Calculated properties

- Sn (tin) (Pm-3m, #221): DFT-PBE volume of the unit cell 30.01 Å³, number of atoms in the cell 1, volume per atom 30.01 Å³
- KNbS3 (R3m, #160): DFT (LDA) conventional cell volume (hexagonal axes) 334.4 Å³, number of formula units Z 3
- Ra3Ga3NbSi2O14 (P321, #150): DFT-r2SCAN unit-cell volume (Z = 1) 341.6 Å³, volume per atom 14.85 Å³
- Au2CdSiTe4 (I-42m, #121): MS1 volume of the unit cell (16 atoms) 483.8 Å³, volume per atom 30.24 Å³
- ZrTiSi2 (Pmc21, #26): DFT-PBE unit cell volume 262.7 Å³, number of formula units Z 4
- RuBe (P63/mmc, #194): DFT-r2SCAN volume of the conventional unit cell (12 atoms) 127.8 Å³
- NaZr2N3 (C2/m, #12): DFT-r2SCAN cell volume V 297.6 Å³, number of formula units Z 4, volume per atom 12.40 Å³
- Hf2Pb (I4/mcm): DFT-HSE06 unit-cell volume 276.9 Å³, number of atoms in the cell 12
- Li2BeSnS4 (I-4): DFT-PBEsol volume of the conventional unit cell (Z = 2) 309.7 Å³
- Hg(HF)(AsF6)2 (P21/c): DFT-r2SCAN conventional cell volume 930.9 Å³, number of formula units Z 4
- cubic antiperovskite Ba3BiN: r²SCAN+rVV10 unit cell volume (5 atoms) 167.5 Å³
- K4Pd2SO5 (Cm): DFT-r2SCAN conventional cell volume (24 atoms) 368.2 Å³
- ScCoRh (Imma, #74): DFT-PBE unit-cell volume 180.0 Å³, number of atoms in the cell 12
- ordered Cd0.75Zn0.25S (R-3m, #166): DFT-r2SCAN cell volume V (hexagonal axes) 461.7 Å³, number of atoms in the cell 24, volume per atom 19.24 Å³
- CoF3 (cobalt(III) fluoride) (Pm-3m, #221): DFT-r2SCAN (remark: doubtful) unit cell volume (Z = 1) 54.63 Å³
- RbIn3Br4 (P-1, #2): r²SCAN+rVV10 cell volume V 532.5 Å³, number of atoms in the cell 16, volume per atom 33.28 Å³
- CdZnTe2 (P-4m2, #115): bond-order (force field) conventional cell volume 122.4 Å³, number of formula units Z 1
- C2HgN2S2 (P21/c, #14): HSE06+D3(BJ) cell volume V 268.7 Å³, number of atoms in the cell 14
- Cu3Si2 (R-3m, #166): r²SCAN+D4 volume of the conventional unit cell (hexagonal axes, Z = 3) 180.5 Å³, volume per atom 12.03 Å³
- HfWAl6 (P4/mmm, #123): DFT-r2SCAN volume of the unit cell 126.3 Å³, number of formula units Z 1, volume per atom 15.79 Å³
- Ba2ZrTiO6 (Fm-3m, #225): MACE-MPA-0 (machine-learned potential) volume of the unit cell (40 atoms) 568.7 Å³, volume per atom 14.22 Å³
- δ-tungsten carbide: PET-OMAD-S (machine-learned potential) volume of the conventional unit cell 20.63 Å³, number of atoms in the cell 2
- Na2FeH4 (I4/mmm, #139): DFT-PBEsol volume of the conventional unit cell (Z = 2) 130.5 Å³, volume per atom 9.321 Å³
- CdScGaC2 (P-4m2, #115): DFT (LDA) conventional cell volume 74.61 Å³, number of formula units Z 1